First-principles data

Q: What does r²SCAN give for Pt₂Cu₃Zn₃ [Pmmm] (remark: metallic, and in good metals electrons carry most of the heat)?
A: The Pugh ratio (K/G) is 2.95, the longitudinal elastic wave velocity (vl) is 4.51 km/s, the transverse speed of sound is 2.18 km/s, the Debye-averaged speed of sound is 2.45 km/s, the θD is 309 K and the theoretical minimum κL is 0.89 W/m·K.

Task: estimate the r²SCAN+rVV10 result for C₁₆H₆Cu₂N₁₆ [P2₁/c].
Answer: Pugh ratio (K/G) 3.19, longitudinal elastic wave velocity (vl) 3.49 km/s, transverse speed of sound 1.64 km/s, Debye-averaged speed of sound 1.85 km/s, θD 243 K and theoretical minimum κL 0.74 W/m·K